Calculated properties

La5InAl5 (P-6m2, no. 187) was studied in r²SCAN, where its energy above hull equals 0.0 meV/atom, its cohesive energy equals 4.16 eV/atom, its states at Fermi level equals 0.68 per eV per atom, its unenhanced Sommerfeld coefficient equals 17.7 mJ/(mol K²) and its density equals 5.36 g/cm³. HfZn2Ga (P4/mmm, no. 123) was studied in r²SCAN, where its energy above hull equals 0.0 meV/atom, its cohesive energy equals 3.42 eV/atom, its states at Fermi level equals 0.26 per eV per atom, its unenhanced Sommerfeld coefficient equals 2.48 mJ/(mol K²), its density equals 9.84 g/cm³ and its formation energy with spin-orbit coupling equals -0.383 eV/atom. CoRhZnGe (F-43m, no. 216) was studied in r²SCAN, where its energy above hull equals 74 meV/atom, its cohesive energy equals 4.14 eV/atom, its states at Fermi level equals 0.27 per eV per atom, its unenhanced Sommerfeld coefficient equals 2.60 mJ/(mol K²) and its density equals 9.80 g/cm³. ZrNi5Zn7 (Imm2, no. 44) was studied in r²SCAN, where its energy above hull equals 32 meV/atom, its cohesive energy equals 3.28 eV/atom, its states at Fermi level equals 0.54 per eV per atom, its unenhanced Sommerfeld coefficient equals 16.6 mJ/(mol K²) and its density equals 8.24 g/cm³. Sr2PtZn (P2_1/m, no. 11) was studied in r²SCAN, where its energy above hull equals 0.0 meV/atom, its cohesive energy equals 3.32 eV/atom, its states at Fermi level equals 0.57 per eV per atom, its unenhanced Sommerfeld coefficient equals 5.36 mJ/(mol K²), its density equals 6.32 g/cm³ and its formation energy with spin-orbit coupling equals -0.616 eV/atom. Within r²SCAN, cubic Laves phase HoPt2 (remark: 4f levels left out) is found to have an energy above hull of 61 meV/atom, a states at Fermi level of 0.49 per eV per atom, an unenhanced Sommerfeld coefficient of 3.45 mJ/(mol K²), a density of 16.71 g/cm³ and a formation energy with spin-orbit coupling of -1.182 eV/atom. Within r²SCAN, Y5MgCo2 (Immm) is found to have an energy above hull of 147 meV/atom, a cohesive energy of 3.92 eV/atom, a states at Fermi level of 0.79 per eV per atom, an unenhanced Sommerfeld coefficient of 14.80 mJ/(mol K²) and a density of 4.63 g/cm³. Y4Ir3Ag (R-3m) was studied in r²SCAN, where its energy above hull equals 0.0 meV/atom, its cohesive energy equals 5.86 eV/atom, its states at Fermi level equals 0.47 per eV per atom, its unenhanced Sommerfeld coefficient equals 8.88 mJ/(mol K²), its density equals 10.44 g/cm³ and its formation energy with spin-orbit coupling equals -0.747 eV/atom. LaNiGa2Al4 (P4/mmm, no. 123) was studied in r²SCAN, where its energy above hull equals 0.0 meV/atom, its cohesive energy equals 4.17 eV/atom, its states at Fermi level equals 0.18 per eV per atom, its unenhanced Sommerfeld coefficient equals 3.36 mJ/(mol K²) and its density equals 5.14 g/cm³. MoNi2Si3 (Pmc2_1, no. 26) was studied in r²SCAN, where its energy above hull equals 49 meV/atom, its cohesive energy equals 5.27 eV/atom, its states at Fermi level equals 0.21 per eV per atom, its unenhanced Sommerfeld coefficient equals 2.94 mJ/(mol K²) and its density equals 6.44 g/cm³. Sc2PdB6 (Pbam, no. 55) was studied in r²SCAN, where its energy above hull equals 18 meV/atom, its cohesive energy equals 6.11 eV/atom, its states at Fermi level equals 0.30 per eV per atom, its unenhanced Sommerfeld coefficient equals 6.39 mJ/(mol K²) and its density equals 4.93 g/cm³. YAu2ZnAl (I-4m2) was studied in r²SCAN, where its energy above hull equals 29 meV/atom, its cohesive energy equals 3.88 eV/atom, its states at Fermi level equals 0.47 per eV per atom, its unenhanced Sommerfeld coefficient equals 5.55 mJ/(mol K²), its density equals 9.84 g/cm³ and its formation energy with spin-orbit coupling equals -0.703 eV/atom.